Computed values

| Formula | Space group | Theory | Hole mobility at 600 K (AMSET) [cm2/V·s] | p-type PF_max (AMSET, 600 K) [μW/(cm K²)] | S (AMSET, p = 10¹⁹ cm⁻³, T = 600 K) [μV K⁻¹] | Peak p-type ZT at 600 K with an assumed lattice thermal conductivity | Hole mobility μ_h at 600 K along the second-highest-mobility axis (AMSET) [cm2/V·s] | Intrinsic hole–polar-phonon scattering rate at 600 K [per ps] |
|---|---|---|---|---|---|---|---|---|
| ordered Hg₀.₂Cd₀.₈Te | No. 160 | AMSET without the carriers' screening of phonons (r2SCAN's bands fitted to HSE06's, with spin-orbit coupling) | 26 | 5.3 | 313 | 0.26 | 34 | 115.1 |